DFT results

compound, space group, method, result
ReMo₄V₅, "P4/mmm, No. 123", r²SCAN, dNN(V–Re) 2.63 Å; dNN(V–Mo) 2.64 Å
W₃V₃B₈, "Pmm2, No. 25", r²SCAN, distance between nearest boron atoms 1.71 Å; dNN(V–B) 2.21 Å; dNN(W–B) 2.29 Å
AgTl₅Br₂Cl₄, "Amm2, No. 38", r²SCAN+rVV10, dNN(Ag–Cl) 2.55 Å; dNN(Tl–Cl) 3.04 Å; dNN(Tl–Br) 3.22 Å
InY₅, "Cmmm, No. 65", r²SCAN, distance between nearest yttrium atoms 3.44 Å; dNN(Y–In) 3.45 Å